DFT results

compound, space group, theory, S_vib(50 K) [J/(mol K)], S_vib(100 K) [J/(mol K)], S_vib(200 K) [J/(mol K)], S_vib(298 K) [J/(mol K)], S_vib(600 K) [J/(mol K)], S_vib(1000 K) [J/(mol K)]
Ca5FeO6, C2/m, r²SCAN+U, 7, 47, 155, 247, 437, 586